* UCuPO (P4/nmm): rVV10 (remark: other calculations of this phase find no net moment) total spin moment 1.99 μB/formula unit
* NaSrVO4 (P3): r²SCAN+U total spin moment 0.00 μB/formula unit
* gamma′-GaSe: HSE06+D3 total spin moment 0.00 μB/formula unit
* Ba2SbVO6 (Pm): HSE06 hybrid DFT (remark: doubtful: the k-mesh, or the interpolation on it, may be too coarse; another spin order may be lower) total spin moment 0.8 μB/formula unit
* CuTa2O6 (Imm2): HSE06 hybrid DFT (remark: other calculations of this phase find no net moment) total spin moment 1.00 μB/formula unit
* Fe2Ni6Ir (C2/m): r2SCAN meta-GGA total spin moment 10.97 μB/formula unit
* VRh2 (Cmcm): r2SCAN meta-GGA total spin moment 0.50 μB/formula unit
* HgAsO3 (P-31m): r²SCAN+D4 total spin moment 0.00 μB/formula unit
* Na2PbNpCl8 (P2/m): r²SCAN+rVV10 total spin moment 3.0 μB/formula unit
* Ti3MoRu3Co (P4mm): HSEsol (remark: another spin order may be lower) total spin moment 2.37 μB/formula unit
* BaSrP2Se6 (Pc): r²SCAN+rVV10 total spin moment 0.00 μB/formula unit
* Sr2Pt2H (Pmmn): r2SCAN meta-GGA total spin moment 0.00 μB/formula unit
* Co2MnGe (Fm-3m): BEEF-vdW total spin moment 5.01 μB/formula unit
* Cs2Hf2O5 (C2/m): r²SCAN0 total spin moment 0.00 μB/formula unit
* AgP2O6 (P2/m): r2SCAN meta-GGA total spin moment 0.00 μB/formula unit
* half-Heusler YPtBi: DFT (PBEsol) total spin moment 0.00 μB/formula unit